MoSi2-type ReSi$_2$
functional: DFT (r2SCAN)
net magnetic moment per formula unit: 0.00 μB

CsRuO2 (space group Cmcm)
functional: DFT (r2SCAN)
net magnetic moment per formula unit: 0.00 μB

NaLiTiO$_3$ (space group C2, No. 5)
functional: hybrid DFT (HSE06)
net magnetic moment per formula unit: 0.00 μB

Li$_5$NBr$_2$ (space group P4/mmm, No. 123)
functional: DFT (PBE)
net magnetic moment per formula unit: 0.00 μB